DFT (r2SCAN) run on ordered In₀.₅Al₁.₅NAs (P3m1), under 5 GPa pressure finished: change in volume = -4.355 %
DFT (r2SCAN) run on wurtzite aluminum phosphide, under 6 GPa pressure finished: change in volume = -5.689 %
DFT (r2SCAN) run on V2MoNi (P4/mmm), at 6 GPa finished: change in volume = -2.512 %
hybrid DFT (HSE06) run on chalcopyrite magnesium germanium arsenide, under 3 GPa pressure finished: change in volume = -4.469 %